DFT results

Compound; Symmetry; Method; 450 nm reflectance [%]; 550 nm reflectance [%]; 633 nm reflectance [%]; 650 nm reflectance [%]
RhCa3; #63; r2SCAN+rVV10; 49; 54; 56; 57
Sc4Au3Sn; R-3m; r2SCAN; 43; 38; 37; 38
Ti3AlN; Cmcm; r2SCAN; 48; 50; 52; 53
Ag2PtCa5; #55; r2SCAN; 55; 65; 70; 70
SnTi3; #223; r2SCAN; 51; 54; 54; 54
Sr2Ni4GaGe3; P-4m2; r2SCAN; 41; 57; 64; 65
PtCo2Zr2; #127; r2SCAN; 54; 54; 56; 57
NiGdSi2; #63; r2SCAN; 45; 48; 49; 49